Task: estimate the r2SCAN+U result for CoTi2O5 (Cmcm).
Answer: magnetization M 0.0 μB per atom

Task: estimate the r2SCAN meta-GGA result for WZ aluminum arsenide.
Answer: calculated direct band gap deformation potential ∂Eg,dir/∂ln V -3.76 eV and hydrostatic bulk modulus 75.8 GPa
Measurements on AlAs (zincblende, F-43m) find a bulk modulus of 77 GPa.